First-principles data

| compound | symmetry | case | functional | remark | result |
|---|---|---|---|---|---|
| CdIn2Se2S2 | C2 | - | r2SCAN+rVV10 | - | m_e* 0.19 m0 |
| 9R-barium metasilicate | - | point defect V_O, 18h site at (0.14, 0.86, 0.56) | HSE06 | further charges may be stable | transition level (2+/0) above E_v 3.73 eV; transition level (2+/0) below E_c 1.58 eV |
| tetragonal CdHg2MgTe4 | I-42m, tetragonal | point defect V_Mg^×, under magnesium-rich conditions | r2SCAN+rVV10 | - | defect formation enthalpy ΔH_f 3.32 eV |
| orthorhombic Cl5CuMnRb2 | Cmc21, orthorhombic | - | r2SCAN+U+rVV10 | - | site-resolved magnetic moment (Mn) 4.45 μ_B |
| tetragonal Cl4CoRa | I41/amd, tetragonal | - | r2SCAN+U+rVV10 | - | density of states effective mass for electrons 24 m0; CB effective density of states at room temperature 3e+21 cm^-3; ΔE to next CB (same spin) 0.00 eV; m_h* 7.6 m0; hole DOS mass m_dh 8.4 m0; N_v at room temperature 6.1e+20 cm^-3 |
| Ba4AlSb4 | P42/nmc | - | r2SCAN+rVV10 | - | unscreened free-electron (Drude) plasma energy 1.68 eV; minimum unscreened plasma energy over polarizations 1.62 eV; energy of the lowest plasmon mode 9.84 eV; solar-weighted absorptance of an optically thick sample 72 %; luminous transmittance of a 10 nm thick film 52 %; spectral width of the hyperbolic regime 0.00 eV |
| Cs2TeOF4 | Cmcm | electrons | r2SCAN + SOC | - | maximum power factor divided by relaxation time at room temperature 12 ×10¹⁰ W/(m K² s); maximum power factor divided by relaxation time at 600 K 21 ×10¹⁰ W/(m K² s); maximum power factor divided by relaxation time at 900 K 22 ×10¹⁰ W/(m K² s) |
| monoclinic Cd23PtSe24 | C2/m, monoclinic | (021) face | r2SCAN | - | surface energy γ 0.41 J m-2 |